DFT results

O7SeTe2 in Pmn2_1, O self-interstitial (O_i), Δμ from equilibrium with the host's decomposition products
functional: r2SCAN+rVV10 with HSE06 band edges
remark: further charges may be stable
ΔEf(q = 0) with the Fermi energy at the VBM: 2.24 eV
ΔEf(q = -1) with the Fermi energy at the VBM: 4.04 eV
ΔEf(q = -2) with the Fermi energy at the VBM: 5.49 eV

InGa3P2As2 in P3m1
functional: PET-OMAD-S (machine-learned potential)
softest optical mode frequency at q = 0 (negative if unstable): 43.00 cm-1

LaSb3Y2 in Immm
functional: r2SCAN+rVV10
total DOS at the Fermi energy calculated with SOC: 0.11 per eV per atom

PbSnTe4Zn2 in P3m1
functional: hybrid DFT (HSE06)
calculated min. direct gap: 1.396 eV
50th-percentile optical transition energy: 4.308 eV

Br6Na3Yb in C2
functional: r2SCAN+rVV10 shifted to the HSE06 gap
nb(589 nm): 1.81
index of refraction at 589 nm approximately perpendicular to the bc-plane: 1.82
principal refractive index at 589 nm (axis inclined 8° to c): 1.87

CaGa4O7 in C2/c, at a temperature of 600 K
functional: DFT (r2SCAN)
lattice thermal conductivity along the a axis: 3.1 W m-1 K-1
lattice thermal conductivity along the b axis: 3.1 W m-1 K-1
phonon thermal conductivity parallel to c: 4.6 W m-1 K-1

AgCaLaSe3 in Cmcm
functional: r2SCAN+rVV10
distance to the convex hull: 83 meV/atom
atomisation energy per atom: 4.67 eV/atom
calculated density: 5.57 g cm⁻³

Tl2Pb3NpSe6 in C2/m
functional: r2SCAN+rVV10
largest local spin moment inside an integration sphere: 3.12 μ_B

NPdTi2 in P6_3/mmc
functional: DFT (r2SCAN)
ΔEf: -1.24 eV/atom

AlNiO3 in P-1
functional: DFT (r2SCAN)
maximum local magnetic moment: 0.87 μ_B
magnetic polarization J: 0.00 T
energy of the lowest non-ferromagnetic order relative to the ferromagnetic state: -2 meV per magnetic atom

Li3NbO4 in P4_122
functional: G0W0 with the Bethe-Salpeter equation (from r2SCAN)
remark: estimated for the indirect exciton, with the direct one at 5.02 eV
calculated optical gap E_opt from G_0W_0 plus the Bethe-Salpeter equation: 4.90 eV

CdLaPd in P31m, Li replacing Pd (Li_Pd) (next to 3 Cd and 6 La), 1/9 substitution
functional: hybrid DFT (HSE06)
remark: doubtful: it includes the strain energy of another functional's geometry
substitution energy E_sub: 2.06 eV